We ran r2SCAN+rVV10 on LiC₄ (lithium carbide) (#166) and found that its unit cell volume (hexagonal axes, Z = 3) is 110.1 Å³.

When EuMg₅ intermetallic (#65) is calculated with r2SCAN meta-GGA (remark: not the ground state), the unit cell volume is 304.0 Å³ and the number of atoms in the cell is 12.

We ran r2SCAN+rVV10 on Nb₂Pt intermetallic (#129) and found that its unit cell volume is 102.4 Å³, its number of atoms in the cell is 6 and its volume per atom is 17.06 Å³.

We ran PET-MAD-S 1.6 (machine-learned potential) on SrHN (#63) and found that its unit cell volume (Z = 4) is 180.4 Å³.

When Cd₂OSe (#62) is calculated with HSE06 hybrid DFT, the unit cell volume is 327.4 Å³ and the number of formula units Z is 4.

We ran r2SCAN+U on SrFe₂F₆ (strontium iron fluoride) (#12) and found that its unit cell volume is 265.9 Å³, its number of formula units Z is 2 and its volume per atom is 14.77 Å³.

We ran r2SCAN+rVV10 on RbMoRe₂As₃ (rubidium molybdenum rhenium arsenide) (#11) and found that its unit cell volume is 333.9 Å³, its number of atoms in the cell is 14 and its volume per atom is 23.85 Å³.

When Lu₂NiOs₃ intermetallic (#194) is calculated with GGA-PBE, the unit cell volume is 203.6 Å³ and the number of formula units Z is 2.

We ran r2SCAN meta-GGA on YF₃ (yttrium fluoride) (#221) and found that its unit cell volume is 82.48 Å³, its number of atoms in the cell is 4 and its volume per atom is 20.62 Å³.

We ran GGA-PBEsol on SnPb₅S₅Te (#156) and found that its unit cell volume is 325.8 Å³ and its number of atoms in the cell is 12.

When ScMnCuPt intermetallic (#216) is calculated with MACE-MPA-0 (machine-learned potential), the unit cell volume is 254.6 Å³ and the number of atoms in the cell is 16.

We ran r2SCAN meta-GGA on ordered Hf₀.₇₅Zr₀.₂₅O₂ (#115) and found that its unit cell volume is 132.3 Å³, its number of atoms in the cell is 12 and its volume per atom is 11.03 Å³.

We ran r2SCAN+D4 on PH₅F₂ (#67) and found that its unit cell volume is 312.0 Å³ and its number of atoms in the cell is 32.

We ran GGA-PBEsol on AgInSe₂ (silver indium selenide) (#84) (remark: doubtful: it relaxed to a cell whose proportions differ from the given one's by over 8%) and found that its unit cell volume is 254.8 Å³ and its number of atoms in the cell is 8.

We ran MACE-MPA-0 (machine-learned potential) on NbPtCu4 (F-43m) and found that its unit cell volume is 313.1 Å³ and its number of formula units Z is 4.

We ran GGA-PBEsol on HfZr₂VN₄ (hafnium zirconium vanadium nitride) (#10) and found that its unit cell volume is 87.76 Å³ and its number of formula units Z is 1.

When Gd₃GaO₆ (gadolinium gallium oxide) (#36) is calculated with PBE+U, the unit cell volume is 570.4 Å³ and the number of formula units Z is 4.

We ran r2SCAN meta-GGA on LuCu₂O₄ (lutetium copper oxide) (#88) and found that its unit cell volume (Z = 4) is 295.7 Å³ and its volume per atom is 10.56 Å³.

When rock-salt CaTe (#225) is calculated with LAK, the unit cell volume is 268.3 Å³ and the number of atoms in the cell is 8.

We ran r2SCAN meta-GGA on La2AgAuSi2 (P-6m2) and found that its unit cell volume (6 atoms) is 141.2 Å³.

We ran HSE06 hybrid DFT on K₂YBiS₄ (potassium yttrium bismuth sulfide) (#10) and found that its unit cell volume is 212.6 Å³ and its number of formula units Z is 1.

When Ba₃Sn₂O₉H₄ (#12) is calculated with r2SCAN+rVV10, the unit cell volume is 430.6 Å³, the number of atoms in the cell is 36 and the volume per atom is 11.96 Å³.

We ran r2SCAN meta-GGA on Ca2AgGe2 (C2/m) and found that its unit cell volume is 458.0 Å³ and its number of formula units Z is 4.

We ran PET-OMAD-S (machine-learned potential) on Hf₂TiN₂ (hafnium titanium nitride) (#166) and found that its unit cell volume (hexagonal axes, 15 atoms) is 190.5 Å³.